Calculated properties

With r²SCAN+U, we obtain for CaFe5O22P5 (P-1) a hull distance of 41 meV atom⁻¹ and a theoretical density of 3.60 g/cm³.
With r²SCAN, we obtain for Ca2GeS3 (Immm) a hull distance of 107 meV atom⁻¹, a cohesive energy Ec of 4.47 eV/atom and a theoretical density of 3.10 g/cm³.
With r²SCAN+rVV10, we obtain for C4H6N4O4 (P-1) a hull distance of 304 meV atom⁻¹, a cohesive energy Ec of 4.59 eV/atom and a theoretical density of 1.73 g/cm³.
With r²SCAN+rVV10, we obtain for C18H13BrN2O (P-1) a hull distance of 259 meV atom⁻¹, a cohesive energy Ec of 5.25 eV/atom and a theoretical density of 1.66 g/cm³.
Calculations on YWO4Cl (C2/m) with r²SCAN yield a hull distance of 0.0 meV atom⁻¹, a cohesive energy Ec of 6.37 eV/atom, a theoretical density of 5.07 g/cm³ and a formation energy E_f calculated with spin–orbit coupling (SOC) of -2.832 eV/atom.
Calculations on DyKMnSe3 (Cmcm) with r²SCAN+rVV10 (remark: 4f levels left out) yield a hull distance of 22 meV atom⁻¹, a theoretical density of 5.03 g/cm³ and a net non-4f magnetic moment of 0.00 μB per formula unit.
Calculations on DyNbO4 (I41/a) with r²SCAN (remark: 4f levels left out) yield a hull distance of 0.0 meV atom⁻¹ and a theoretical density of 7.18 g/cm³.
With r²SCAN+rVV10, we obtain for Ti3TeS8 (R-3m) a hull distance of 60 meV atom⁻¹, a cohesive energy Ec of 4.58 eV/atom, a theoretical density of 3.43 g/cm³ and a formation energy E_f calculated with spin–orbit coupling (SOC) of -1.089 eV/atom.
Calculations on MnO6SbV (Pbcn) with r²SCAN+U yield a hull distance of 0.0 meV atom⁻¹, a theoretical density of 5.41 g/cm³ and a formation energy E_f calculated with spin–orbit coupling (SOC) of -2.070 eV/atom.
With r²SCAN+rVV10, we obtain for CsGdS2 (P63/mmc) a hull distance of 0.0 meV atom⁻¹, a cohesive energy Ec of 4.95 eV/atom and a theoretical density of 5.03 g/cm³.
With r²SCAN+rVV10, we obtain for C16H12N2O4PbS (P-1) a hull distance of 201 meV atom⁻¹, a cohesive energy Ec of 5.22 eV/atom, a theoretical density of 2.47 g/cm³ and a formation energy E_f calculated with spin–orbit coupling (SOC) of -0.250 eV/atom.
Calculations on Na3MnSiO4(CO3) (P21/m) with r²SCAN+U yield a hull distance of 0.0 meV atom⁻¹ and a theoretical density of 3.05 g/cm³.